| crystal | space group | functional | result |
|---|---|---|---|
| AgBi2SbS6 | R3 | r2SCAN+rVV10 | upper bound on the polarization switching barrier 177 meV/atom; upper bound to the double-well depth of the polar distortion 177 meV/atom; excess energy of the non-polar reference phase over the polar crystal 177 meV/atom |
| Gd3GaO6 | Cmc21 | r2SCAN | upper bound on the polarization switching barrier 221 meV/atom; upper bound to the double-well depth of the polar distortion 221 meV/atom; upper limit on the intrinsic ferroelectric switching field E_sw 188 MV/cm; excess energy of the non-polar reference phase over the polar crystal 221 meV/atom |